Simulation summary

Formula & Case & Functional & ε$_⊥$ (normal to the (11-20) plane) [%] \\
\hline
NiAs-type titanium(II) selenide & +2% equibiaxial strain in (11-20) & r2SCAN & -1.702 \\